At the HSE06 (on a learned potential's structures, which DFT didn't relax again where its forces were small, with any size correction from that potential's own relaxations, and in HSE06's lattice) level, melilite-type Ba2MgGe2O7 (remark: here with no correction for the supercell's size) shows a HSE06 diffusion barrier for interstitial copper along the most favourable path of 0.799 eV.
According to HSE06 (on a learned potential's structures, which DFT didn't relax again where its forces were small, with any size correction from that potential's own relaxations, and in HSE06's lattice), BiNiO(AsO4) (P-1, No. 2) has a HSE06 diffusion barrier for interstitial copper along the most favourable path of 0.75 eV.